At the PET-OMat-S (machine-learned potential) level, MnFe3Co3Pt (P4mm) (remark: not the ground state) shows a cell volume (Z = 1) of 97.59 Å³ and a volume per atom of 12.20 Å³.
According to vdW-DF-cx, tetragonal mercury lead selenide HgPbSe2 (P-4m2) has a cell volume (Z = 1) of 136.7 Å³.
At the r²SCAN+D3(BJ)-ATM level, trigonal ordered Rb0.5K2.5P (P3m1) shows a cell volume (8 atoms) of 279.4 Å³.
At the r²SCAN+rVV10 level, Cs3HgCd2P3 (Pmmn) shows a cell volume (18 atoms) of 524.0 Å³.